DFT results

| Crystal | Space group | Case | Method | Calculated bandgap energy [eV] | lab value |
|---|---|---|---|---|---|
| sulvanite Cu3NbTe4 | - | - | DD-r2SCANH with spin-orbit coupling | 1.50 | - |
| 3C-SiC | F-43m | at 10 GPa | GW (G₀W₀@PBEsol) | 2.22 | SiC (cubic, F-43m) at ambient pressure: band gap = 2.39 eV (300 K) |